Simulation summary

crystal & symmetry & system & functional & remark & result \\
\hline
La$_3$Ge$_6$N$_{11}$ & #100 & - & r2SCAN shifted to the HSE06 gap & - & refractive index in the long-wavelength limit 2.27; high-frequency dielectric constant 5.16; real refractive index (589 nm) 2.34; zero-frequency electronic birefringence Δn(0) 0.041; optical birefringence at 589 nm 0.045; V$_d$ 25 \\
Hf3PbC & Cmcm & - & MACE-MPA-0 (machine-learned potential) & - & V/N 18.6 Å^3/atom \\
Ta4AlSiC2 & P-6m2 & - & DFT-r2SCAN & - & color coordinate L* 77; a* (CIELAB colour) 4; CIE b* 10; CIE 1976 a,b chroma 11 \\
PtCo$_8$Nb$_3$ & #156 & P = 12 GPa & BEEF-vdW & - & calculated bandgap 0.00 eV \\
Fe$_8$Mn$_3$Si$_5$ & #221 & - & DFT-r2SCAN & - & 11 component of the elastic stiffness tensor in Voigt notation 382 GPa; 12 component of the elastic stiffness tensor in Voigt notation 163 GPa; 44 component of the elastic stiffness tensor in Voigt notation 185 GPa \\
Ru$_2$Sc$_2$C$_3$ & #12 & - & DFT-r2SCAN & - & first-neighbor distance r(Ru–C) 1.96 angstrom; first-neighbor distance r(Sc–C) 2.26 angstrom \\
Cs3Li2GeAsP2 & P-1 & - & DFT-HSE06 & - & calculated direct band gap 1.80 eV; calculated band gap including spin-orbit coupling 1.73 eV \\
TaZrC$_2$ & #166 & - & DFT-r2SCAN & - & calculated bandgap 0.00 eV \\
Zr5Sb4 & P63/mcm & - & DFT-r2SCAN & metallic, and in good metals electrons carry most of the heat & K/μ 2.22; longitudinal elastic wave velocity (v$_l$) 4.81 km/s; transverse sound velocity 2.55 km/s; average speed of sound 2.85 km/s; Debye temperature T$_D$ 302 K; minimum phonon thermal conductivity 0.70 W/m-K \\
In$_4$Ti$_2$Zr & #139 & - & DFT-r2SCAN & - & Zr 4d projected DOS at the Fermi level (states/eV per Zr atom) 1.46; Ti 3d projected DOS at the Fermi level (states/eV per Ti atom) 1.18; In 5s projected DOS at the Fermi level (states/eV per In atom) 0.013; In 5p projected DOS at the Fermi level (states/eV per In atom) 0.17 \\
C$_4$H$_4$ClN$_3$ & #64 & - & DFT-HSE06 & - & calculated bandgap 3.39 eV \\
CdCu$_2$Sc$_3$ & #123 & - & DFT-r2SCAN & - & average partial charge on scandium by Bader partitioning 1.47 e; average partial charge on copper by Bader partitioning -1.59 e; average partial charge on cadmium by Bader partitioning -1.24 e \\
α-Cu$_2$As$_2$O$_7$ & - & at 300 kelvin & DFT-r2SCAN & - & ω at 50% κ$_{ph}$ accumulation 47 cm⁻¹ \\
InSbSeTe$_2$ & #166 & 2D sheet, 1-layer & HSE06+D3 & - & calculated bandgap 1.01 eV \\
BaMgBO$_3$F & #174 & - & r2SCAN+U ΔSCF, scaled to measurement & - & predicted lowest Ce³⁺ 4f → 5d excitation energy 4.56 eV \\
Sr5Au2Ga & I4/mcm & - & DFT-r2SCAN & - & 11 component of the elastic stiffness tensor in Voigt notation 45.1 GPa; 12 component of the elastic stiffness tensor in Voigt notation 24.8 GPa; 13 component of the elastic stiffness tensor in Voigt notation 21.3 GPa; 33 component of the elastic stiffness tensor in Voigt notation 40.2 GPa; 44 component of the elastic stiffness tensor in Voigt notation 12.6 GPa; 66 component of the elastic stiffness tensor in Voigt notation 17.3 GPa \\